## MnGeO2 [P4/nmm, tetragonal]
HSE06 results
largest single-site spin moment (m_max): 4.499 Bohr magnetons

## AuLaGe2 [Cmcm, orthorhombic]
r2SCAN results
Fermi-level density of states: 0.30 per eV per atom

## GaNbHf2 [P4/mmm, tetragonal]
MS-B86bl results
volume: 19 Å3/atom

## Ta4Rh5Sb5 [I-4], (312) surface, ending in Sb (out of RhSb) over Ta2Rh3Sb (out of Ta4Rh4Sb4) and RhSb, from the bulk band edges
r2SCAN results
conduction band minimum below the vacuum level: 3.6 eV

## UCaTlCl6 [P-31c, trigonal]
r²SCAN+U results
saturation magnetization: 0.12 T

## FrTiSe2 [C2/c]
r²SCAN+rVV10 results
principal EFG component Vzz at the Fr site: 9.00 ×10²¹ V/m²
asymmetry parameter η of the Fr EFG tensor: 0.49
principal EFG component Vzz at the Ti site: -4.47 ×10²¹ V/m²
asymmetry parameter η of the Ti EFG tensor: 0.23
absolute value of eQV_zz/h at the titanium nucleus: 26.7 MHz
highest pure quadrupole resonance frequency of titanium: 5.69 MHz

## BiCdBa2Sb [Cmc21, orthorhombic]
HSE06 results
calculated minimum direct band gap: 0.77 eV
calculated energy gap including spin-orbit interaction: 0.43 eV
calculated spin-orbit-corrected direct band-gap energy: 0.46 eV

## ThIrSi3 [I4mm], neutral Th vacancy, 25-atom cell, from the pure elements
r²SCAN+SOC results
E_f: 3.7 eV

## Ga3InO6 [Cm, monoclinic]
r2SCAN results
4p orbital population per Ga atom (occupied states): 0.7
occupied Ga 4p band centre relative to the VBM: -3.51 eV
2p orbital population per O atom (occupied states): 4.9
occupied O 2p band centre relative to the VBM: -2.38 eV

## Ho2Cu2O2SeS [P4mm]
r2SCAN results
remark: 4f levels left out
energy above the convex hull: 43 meV per atom
D_calc: 8.03 g/cm3

## Cu3Tl2SeS [R3m]
r2SCAN results
formation enthalpy: -0.2 eV/atom

## YAl3C3 [P63/mmc]
r2SCAN results
energy above the convex hull: 0.0 meV per atom
cohesion energy: 5.82 eV/atom
D_calc: 3.91 g/cm3

## Li4MnIrO6 [C2]
r²SCAN+U results
energy above the convex hull: 21 meV per atom
D_calc: 5.89 g/cm3
spin-orbit-corrected formation energy per atom: -1.904 eV/atom

## Y2C3N6 [C2/m, monoclinic], Y 3d5/2 core level
HSE06 results
binding energy below the valence band edge: 155.08 eV

## P42/n Ag4SiO4(101) on P21/c Ba2Bi2O5(10-1)
r²SCAN+rVV10 results
work of interfacial separation: 1.22 J/m^2
minimum distance across the interface d_min: 2.10 angstrom
dipole-induced potential shift at the interface: 1.56 eV

## Pb4MgSe5 [I4/m]
r²SCAN+rVV10 results
total magnetic moment per atom: 0.0 Bohr magnetons per atom